{"compound": "Y4O", "space_group": "Pm-3m", "method": "DFT-PBEsol", "phonon-limited resistivity at 300 K [μΩ cm]": 50}
{"compound": "NiRuSn₄", "space_group": "I4/mcm", "method": "DFT-r2SCAN", "interband ε2 (0.5 eV)": 53, "interband ε2 (0.75 eV)": 41, "interband ε2 (1 eV)": 31, "interband ε2 (1.25 eV)": 23, "interband ε2 (1.5 eV)": 19, "interband ε2 (2 eV)": 17}
{"compound": "ScHfCo", "space_group": "C2/m", "method": "r²SCAN + SOC", "magnetic anisotropy constant [MJ/m³]": 0.62, "magnetic anisotropy energy [meV per magnetic atom]": 0.22}
{"compound": "Sc₂CuSi₃", "space_group": "Fmmm", "method": "DFT-r2SCAN", "elastic constant (C11) [GPa]": 145, "elastic constant (C12) [GPa]": 49.4, "elastic constant (C13) [GPa]": 50.4, "elastic constant (C22) [GPa]": 260, "elastic constant (C23) [GPa]": 99.5, "elastic constant (C33) [GPa]": 265}
{"compound": "Y2MgZn16", "space_group": "R3m", "method": "DFT-r2SCAN", "colour CIELAB (L*)": 83, "colour CIELAB (a*)": -1, "colour CIELAB (b*)": -4, "colour CIELAB (C*)": 4}
{"compound": "Ni₄CuGa", "space_group": "C2/m", "method": "DFT-r2SCAN", "net moment [μB/atom]": 0.0}
{"compound": "LaInF6", "space_group": "Fm-3m", "system": "(100) surface, ending in F over LaInF4, from the bulk band edges", "method": "DFT-HSE06", "surface electron affinity [eV]": 3.2}
{"compound": "BaNi3FeO8", "space_group": "C2/m", "system": "at 300 K", "method": "r²SCAN+U", "frequency below which heat is carried in 100 nm grains (50%) [cm-1]": 152, "frequency below which heat is carried in 100 nm grains (90%) [cm-1]": 284}
{"compound": "Ti₃Ru₂Rh", "space_group": "P4/mmm", "method": "DFT-r2SCAN", "colour CIELAB (L*)": 79, "colour CIELAB (a*)": 2, "colour CIELAB (b*)": -4, "colour CIELAB (C*)": 4}
{"compound": "AgVTeO₆", "space_group": "P3̄1c", "method": "DFT-r2SCAN", "mean Bader basin volume (Ag) [Å³]": 17.7, "mean Bader basin volume (V) [Å³]": 6.3, "mean Bader basin volume (Te) [Å³]": 8.8, "mean Bader basin volume (O) [Å³]": 13.4}
{"compound": "TiMoSn4", "space_group": "I4/mcm", "method": "DFT-r2SCAN", "permittivity at 633 nm (ε1)": 6.7, "permittivity at 633 nm (ε2)": 22}
{"compound": "Cu₉Al₂Ge", "space_group": "P4/mmm", "method": "DFT-r2SCAN", "states at the Fermi level per eV per atom of its element (Cu 3d)": 0.091, "states at the Fermi level per eV per atom of its element (Al 3p)": 0.44, "states at the Fermi level per eV per atom of its element (Ge 4s)": 0.066, "states at the Fermi level per eV per atom of its element (Ge 4p)": 0.50}
{"compound": "Ti4MnSb2", "space_group": "I4/mcm", "method": "DFT-r2SCAN", "mean field temperature [K]": 1050, "Curie Weiss temperature [K]": 1050, "magnon bandwidth [meV]": 366}
{"compound": "UNi₄Cu", "space_group": "F4̄3m", "method": "DFT-r2SCAN", "net moment [μB/atom]": 0.1}
{"compound": "Sc₃Ru₂Ga₄", "space_group": "C2/m", "method": "DFT-r2SCAN", "shear modulus [GPa]": 60.3, "Young's modulus [GPa]": 154, "Poisson ratio": 0.28, "density [g/cm³]": 6.70, "hydrostatic bulk modulus [GPa]": 113, "universal anisotropy index": 0.31}
{"compound": "RbKMgH₄", "space_group": "Cmcm", "method": "DFT-r2SCAN", "field gradient Vzz (Rb) [×10²¹ V/m²]": -0.48, "field gradient's asymmetry (Rb)": 0.93, "quadrupole coupling size (Rb) [MHz]": 1.56, "highest NQR line (Rb) [MHz]": 0.885, "field gradient Vzz (K) [×10²¹ V/m²]": 0.26, "field gradient's asymmetry (K)": 0.60}
{"compound": "CsHgTl", "space_group": "C2/m", "method": "DFT-r2SCAN", "energy of formation [eV/atom]": -0.2}
{"compound": "EuSnSbO₆", "space_group": "P312", "method": "DFT-r2SCAN", "electron mass (in the ab plane) [m_e]": 9.3, "electron mass (along c) [m_e]": 7.8}
{"compound": "LiAlSiO₄·H₂O", "space_group": "Pna2₁", "system": "holes", "method": "r²SCAN + SOC", "remark": "The holes are so heavy that they may hop rather than move in bands, which the calculation assumes", "Seebeck coefficient at 900 K (doping 1e+18 per cm³) [μV/K]": 853, "Seebeck coefficient at 900 K (doping 1e+19 per cm³) [μV/K]": 654, "Seebeck coefficient at 900 K (doping 1e+20 per cm³) [μV/K]": 456, "Seebeck coefficient at 900 K (doping 1e+21 per cm³) [μV/K]": 258}
{"compound": "Na₂TeO₄ (sodium tellurate)", "space_group": "I4/mmm", "method": "DFT (LDA)", "energy of formation [eV/atom]": -1.6, "measured": "Na2TeO4 (phase not stated): formation enthalpy = -1270.7 kJ/mol (298 K)"}
{"compound": "ScHf₅Fe₆", "space_group": "Immm", "method": "DFT-r2SCAN", "reflectance (450 nm) [%]": 51, "reflectance (550 nm) [%]": 48, "reflectance (633 nm) [%]": 55, "reflectance (650 nm) [%]": 55}
{"compound": "AgCd₂AlS₄", "space_group": "I4̄2m", "system": "absolute temperature 300 K", "method": "DFT-r2SCAN", "frequency below which heat is carried in 100 nm grains (50%) [cm-1]": 34, "frequency below which heat is carried in 100 nm grains (90%) [cm-1]": 90}
{"compound": "Sc3PdAl12", "space_group": "P4/mmm", "method": "DFT-r2SCAN", "interband ε2 (0.5 eV)": 49, "interband ε2 (0.75 eV)": 38, "interband ε2 (1 eV)": 38, "interband ε2 (1.25 eV)": 43, "interband ε2 (1.5 eV)": 44, "interband ε2 (2 eV)": 32}
{"compound": "Na₃H₂F", "space_group": "P3̄m1", "method": "DFT-HSE06", "computed band gap [eV]": 4.8}